tetragonal PdCs2Se8 in I41/acd | PBE0 | a 15.251 Å | unit-cell parameter c 13.407 Å
rhombohedral NbTiAuCaO6 in R3 | r²SCAN | density 6.57 g/cm^3 | energy relative to competing phases 224 meV/atom | crystal binding energy relative to isolated atoms 5.94 eV atom⁻¹
monoclinic Cu2AgF8 in P21/c | r²SCAN | 11 component of the elastic stiffness tensor in Voigt notation 37.0 GPa | 12 component of the elastic stiffness tensor in Voigt notation 21.1 GPa | 13 component of the elastic stiffness tensor in Voigt notation 16.6 GPa | 22 component of the elastic stiffness tensor in Voigt notation 68.0 GPa | 23 component of the elastic stiffness tensor in Voigt notation 22.9 GPa | 33 component of the elastic stiffness tensor in Voigt notation 77.0 GPa
GeAsS in Pnna, N on S's site, in the growth that favours it most | r2SCAN+rVV10 with HSE06 band edges | formation energy in the 0 charge state with the Fermi level at the valence band maximum 2.97 eV | formation energy in the -1 charge state with the Fermi level at the valence band maximum 3.86 eV
orthorhombic TiBi2O5 in Pnma, (1 0 1) face, half a plane of O termination above O, Ti, half a plane of O and Bi, from the bulk band edges | r²SCAN | surface EA 3.66 eV
tetragonal Bi4ZnMgCa2 in I-4m2 | r2SCAN+rVV10 | shortest Mg–Bi bond length 2.92 Å | shortest Zn–Bi bond length 2.92 Å | minimum Bi–Bi interatomic distance 3.17 Å | shortest Ca–Bi bond length 3.36 Å
monoclinic Ti9BaC6O6 in C2/m | r²SCAN | mean atomic volume 12.2 Å³/atom
IrCoNi2Al4 in I4mm, neutral Ni vacancy (14-fold site), 32-atom cell, from the pure elements | MACE-MPA-0 (machine-learned potential) | formation enthalpy 1.02 eV